DFT results

Ni2GeO4 (space group Fd-3m), (311) surface, ending in half a plane of Ni over 4 O, from the bulk band edges | HSE | surface electron affinity χ 3.4 eV
Pr3NbO7 (space group Cmcm, orthorhombic) | r²SCAN | effective electron mass in the c direction 0.98 m₀ | conduction-band effective mass along a 31 m₀
Cu5V2O10 (space group P-1, triclinic) | r2SCAN+U | bulk modulus B 67 GPa
CeRuB2 (space group Pnma, orthorhombic) | r²SCAN | ε_2 at 0.5 eV excluding the intraband (Drude) term 28 | ε_2 at 0.75 eV excluding the intraband (Drude) term 31 | ε_2 at 1 eV excluding the intraband (Drude) term 40 | ε_2 at 1.25 eV excluding the intraband (Drude) term 36 | ε_2 at 1.5 eV excluding the intraband (Drude) term 28 | ε_2 at 2 eV excluding the intraband (Drude) term 21